Calculated properties

DFT-r2SCAN gives Eu$_2$(HPO$_3$)$_3$ (P-1) an E$_{hull}$ of 61 meV per atom, an atomization energy per atom of 5.04 eV per atom and a mass per unit volume of 4.03 g/cm3. Experimentally, MgIn2S4 (Fd-3m) has a density of 4.132 g/cm³ (spinel, X-ray density). DFT-r2SCAN gives spinel magnesium indium sulfide an E$_{hull}$ of 0.0 meV per atom, an atomization energy per atom of 3.66 eV per atom and a mass per unit volume of 4.03 g/cm3. r2SCAN+rVV10 gives CH$_5$NTeZn (Pbca) an E$_{hull}$ of 36 meV per atom, an atomization energy per atom of 3.47 eV per atom, a mass per unit volume of 3.40 g/cm3 and a SOC-corrected formation energy of -0.315 eV per atom. r2SCAN+rVV10 gives Rb$_5$GeP$_3$ (Pnma) an E$_{hull}$ of 0.0 meV per atom, an atomization energy per atom of 2.58 eV per atom and a mass per unit volume of 3.39 g/cm3. DFT-r2SCAN gives PmRhTe (F-43m) (remark: 4f levels left out) an E$_{hull}$ of 0.0 meV per atom, a mass per unit volume of 8.64 g/cm3 and a SOC-corrected formation energy of -1.237 eV per atom. r2SCAN+rVV10 predicts that SnHSe$_2$ (Pm) has an E$_{hull}$ of 130 meV per atom, an atomization energy per atom of 3.01 eV per atom, a mass per unit volume of 4.64 g/cm3 and a SOC-corrected formation energy of -0.199 eV per atom. DFT-r2SCAN gives LuBiO$_4$ (P2$_1$/c) an E$_{hull}$ of 0.0 meV per atom, an atomization energy per atom of 5.17 eV per atom, a mass per unit volume of 9.48 g/cm3 and a SOC-corrected formation energy of -2.095 eV per atom. In the lab, CsU2O6 (α, rhombohedral) shows a density of 7.107 g/cm³ (single crystal, calculated from X-ray cell, X-ray diffraction). r2SCAN+U gives CsU2O6 (Imma) an E$_{hull}$ of 0.0 meV per atom and a mass per unit volume of 6.64 g/cm3. r2SCAN+rVV10 predicts that C$_{14}$H$_{18}$Br$_2$N$_2$Pd (P-1) has an E$_{hull}$ of 140 meV per atom, an atomization energy per atom of 4.65 eV per atom and a mass per unit volume of 2.17 g/cm3. DFT-r2SCAN predicts that RaBeSiO4 (Cm) has an E$_{hull}$ of 0.0 meV per atom, an atomization energy per atom of 6.18 eV per atom, a mass per unit volume of 5.41 g/cm3 and a SOC-corrected formation energy of -3.139 eV per atom. r2SCAN+rVV10 predicts that Li$_2$PbOsCl$_8$ (P-1) has an E$_{hull}$ of 56 meV per atom, an atomization energy per atom of 3.42 eV per atom, a mass per unit volume of 4.03 g/cm3 and a SOC-corrected formation energy of -1.283 eV per atom. r2SCAN+rVV10 gives Ba$_2$CeNpS$_6$ (P2$_1$/c) an E$_{hull}$ of 8 meV per atom, an atomization energy per atom of 5.41 eV per atom, a mass per unit volume of 5.01 g/cm3 and a SOC-corrected formation energy of -2.198 eV per atom.